Simulation summary

B2 strontium sulphide by r2SCAN → volume of the conventional unit cell (2 atoms) 48.69 Å³, volume per atom 24.34 Å³
H2HgNCl (space group Pmma, #51) by rev-vdW-DF2 → volume of the conventional unit cell (Z = 2) 152.5 Å³, volume per atom 15.25 Å³
ordered MgTe0.25S0.75 (space group Cm, #8) by PBEsol → volume of the conventional unit cell (16 atoms) 398.7 Å³
bismuth oxide fluoride (space group I-4, #82) by r2SCAN → volume of the conventional unit cell 455.0 Å³, number of formula units Z 8
CsRbPtI6 (space group F-43m, #216) by PET-MAD-S 1.6 (machine-learned potential) → volume of the conventional unit cell (Z = 4) 1491 Å³
Mg2V3S5 (space group C2/m) by r2SCAN → volume of the conventional unit cell 664.4 Å³, number of formula units Z 4
ScCuAu (space group Cmcm, #63) by r2SCAN → volume of the conventional unit cell 207.0 Å³, number of atoms in the cell 12
rhombohedral antimony (space group R-3m, #166) by PBEsol → volume of the conventional unit cell (hexagonal axes) 179.4 Å³, number of atoms in the cell 6
TaCo2Be (space group Fm-3m, #225) by r2SCAN → volume of the conventional unit cell (Z = 4) 188.8 Å³
hexagonal molybdenum disilicide by vdW-DF3-opt1 → volume of the conventional unit cell 121.4 Å³, number of formula units Z 3
Sr2Al2Ge3 (space group C2/m, #12) by r2SCAN → volume of the conventional unit cell 702.0 Å³, number of formula units Z 4
W2GeC (space group P63/mmc, #194) by optB88-vdW → volume of the conventional unit cell 109.1 Å³, number of atoms in the cell 8, volume per atom 13.64 Å³